According to DFT (r2SCAN), RbAuF2 (space group I4/mcm) has a total spin moment per formula unit of 0.00 μB.